Simulation summary

We ran DFT (r2SCAN) on HfZr3Sb2 (P-4m2) and found that its total spin moment per formula unit is 0.00 μB. When NbReO4Cl4 (Amm2) is calculated with r2SCAN+rVV10, the magnetic moment per formula unit is 0.00 μB. We ran r2SCAN+rVV10 on CuIn2Se4 (I-4) and found that its net magnetic moment is 0.00 μB per formula unit. When Heusler Ni2TiGa is calculated with r2SCAN0, the magnetic moment per formula unit is 1.10 μB. When Y2TiPd6 (P6/mmm) is calculated with DFT (r2SCAN) (remark: doubtful; another spin order may be lower), the total spin moment is 1.16 μB per formula unit. We ran DFT (r2SCAN) on Ti5Ga4 (P63/mcm) and found that its magnetic moment per formula unit is 2.45 μB. When Ca2IrCrO6 (P-1) is calculated with DFT (r2SCAN) (remark: another spin order may be lower), the total magnetic moment is 1.0 μB per formula unit. When Fe3Ni2 (I4/mmm) is calculated with DFT (r2SCAN), the magnetic moment per formula unit is 9.83 μB. We ran LAK on Sr2Mg3ZnP4 (P-3m1) and found that its magnetic moment is 0.00 μB per formula unit. We ran r2SCAN0 on Mg7Cd(TeO4)(SO4)7 (P1) and found that its magnetic moment is 0.00 μB/formula unit. We ran DFT (r2SCAN) on LaMnNiSi2 (I-4m2) and found that its net magnetic moment is 4.02 μB per formula unit. When CaAlBO4 (Pnma) is calculated with DFT (r2SCAN), the magnetic moment is 0.00 μB/formula unit. We ran DFT (r2SCAN) on Ba2BiSbO6 (Fm-3m) and found that its total magnetic moment is 0.00 μB per formula unit. When PbTi2O6 (C2/m) is calculated with hybrid DFT (HSE06), the net moment per formula unit is 0.00 μB. We ran r2SCAN+rVV10 on Tl2MnV2Se6 (C2/m) and found that its net magnetic moment is 7.01 μB/formula unit. When NbS2Br2 (C2/m) is calculated with DFT (r2SCAN), the net magnetic moment is 0.00 μB/formula unit. We ran r2SCAN+U on NaCo2InF8 (Cmmm) and found that its total spin moment is 0.00 μB per formula unit. We ran DFT (r2SCAN) on Sc4SbTe4 (C2/m) and found that its net magnetic moment per formula unit is 0.00 μB. When BaSr7Ta32O88 (P312) is calculated with DFT (r2SCAN), the net moment per formula unit is 0.00 μB. We ran DFT (PBEsol) on PdAl3 (Cmcm) and found that its total spin moment is 0.00 μB per formula unit. When Fe7Ni3 (C2/m) is calculated with DFT (r2SCAN), the net moment is 22.08 μB/formula unit. We ran DFT (r2SCAN) on cubic perovskite KUO3 and found that its magnetic moment per formula unit is 0.00 μB. We ran r2SCAN+rVV10 on SnOF2 (C2/c) and found that its net moment per formula unit is 0.00 μB. When CuCoO(AsO4) (C2/c) is calculated with DFT (r2SCAN), the net magnetic moment is 0.00 μB per formula unit. We ran hybrid DFT (HSE06) on manganese(II) chloride (P4/nbm) and found that its net moment is 0.00 μB per formula unit. We ran DFT (r2SCAN) on V6IrAs (Pm-3) and found that its magnetic moment per formula unit is 0.00 μB. We ran DFT (r2SCAN) on WP2 (C2/m) and found that its total magnetic moment is 0.00 μB/formula unit. We ran DD-RSH-CAM on YMn3Ga4O12 (Im-3) (remark: not the ground state) and found that its net magnetic moment per formula unit is 12.0 μB. When Y4Co4Ga (C2/m) is calculated with DFT (r2SCAN) (remark: the magnetic order is undecided), the total magnetic moment is 3.35 μB/formula unit. We ran r2SCAN+rVV10 on Zn2In2Se5 (P21) and found that its net moment is 0.00 μB/formula unit. We ran DFT (r2SCAN) on K2LiV3F12 (R-3m) (remark: another spin order may be lower) and found that its magnetic moment is 5.99 μB per formula unit. We ran DFT (r2SCAN) on YRuSi2 (P21/m) and found that its net moment is 0.00 μB/formula unit.